crystal; symmetry; case; method; remark; result
Mn2IrSn; F-43m; -; GGA-PBEsol; not the ground state; "density of states within about 0.2 eV of the Fermi level 1.359 states/eV per atom; mean Fermi velocity 1.887 10⁵ m/s; spin polarisation near the Fermi level -45.53 %; elastic constant C11 91.12 GPa; elastic constant C12 127.2 GPa; elastic constant C44 93.22 GPa"
AgLaPt4; F-43m, no. 216; copper at the platinum position, 1 out of 16; MACE-MPA-0 (machine-learned potential); -; substitution energy 0.4 eV
C12H8MnN10; P-1, no. 2; -; r2SCAN+rVV10; -; calculated least direct gap 1.53 eV
CuOTeY; P4/nmm, no. 129; (101) facet, terminated by Y over CuO, from the bulk band edges; HSE; -; surface electron affinity 1.5 eV
CsNdHgSe3; Cmcm; -; r2SCAN and r2SCAN+rVV10; -; static dielectric constant 13
CrSe4U; P2/m, no. 10; -; r2SCAN+rVV10; -; "electron mass within layers 3.6 m_e; electron density of states mass 6.4 m_e; effective density of conduction states at 300 K 4.1e+20 per cm³; distance to the next conduction band of its spin 0.00 eV; hole mass 1.7 m_e; hole mass within layers 1.5 m_e"
o-HfO2; Pca21, no. 29; positive charge carriers (holes); r2SCAN + spin-orbit coupling; -; "Seebeck coefficient at 900 K (doping 1e+18 per cm³) 835 μV/K; Seebeck coefficient at 900 K (doping 1e+19 per cm³) 637 μV/K; Seebeck coefficient at 900 K (doping 1e+20 per cm³) 440 μV/K; Seebeck coefficient at 900 K (doping 1e+21 per cm³) 250 μV/K"
Al4BaO7; Pmn21, no. 31; 600 K; r²SCAN; -; "cubic forces at classical thermal displacements percent of harmonic 21; four phonon percent of heat carrying phonons scattering 18; tunnelling percent of conductivity 39"
AuFr; Cmcm, no. 63; -; r²SCAN; -; states at Fermi level with spin-orbit coupling 0.013 per eV per atom
Ge5Pd3Y2; Ibam, no. 72; -; r²SCAN; -; "states at the Fermi level per eV per atom of its element (Y 4d) 0.36; states at the Fermi level per eV per atom of its element (Pd 4d) 0.21; states at the Fermi level per eV per atom of its element (Ge 4s) 0.071; states at the Fermi level per eV per atom of its element (Ge 4p) 0.24"
Co(0001) on wolframite-structured ZnWO4(010); -; -; r2SCAN+rVV10; -; spacing 1.91 Å
CuLi2PSe4; I-4, no. 82; -; r²SCAN; -; "density 3.99 g/cm³; energy above competing phases 27 meV/atom; cohesive energy 3.24 eV/atom"
P-3m1 SnSe2(0001) on R-3m Ba3V2O8(0001); -; -; r2SCAN+rVV10 with HSE06 band edges; -; "valence offset (film less substrate) -0.181 eV; conduction offset (film less substrate) -4.25 eV"
Ca2Cu3Ge2; C2/m, no. 12; -; r²SCAN; -; elastic constant (C46) -5.4 GPa
Ag2CdS3SeSn; Cm, no. 8; silver vacancy defect; r2SCAN+rVV10 with HSE06 band edges; -; "transition level above valence band (0/-1) 0.06 eV; transition level below conduction band (0/-1) 1.06 eV"
Ge4HfV; C2/m, no. 12; -; PET-OMat-S (machine-learned potential); -; lowest optical phonon at the zone centre (negative if imaginary) 100.4 cm⁻¹